Simulation summary

* InN [F-43m], Au substituting for In, 1 in 27: AM05 theoretical gap between filled and empty levels 0.000 eV